Simulation summary

CaMg5As4 (P-3m1) by r2SCAN (remark: without LO-TO splitting) -> highest Γ-point phonon frequency 289 cm⁻¹
triclinic ZnHPO4·H2O (P-1) by r2SCAN+rVV10 -> bulk modulus divided by modulus of rigidity 2.43, vl 5.28 km/s, transverse wave speed cT 2.72 km/s, average sound velocity 3.05 km/s, Debye temperature (ΘD) 430 K, minimum lattice thermal conductivity κ_min 1.3 W/m-K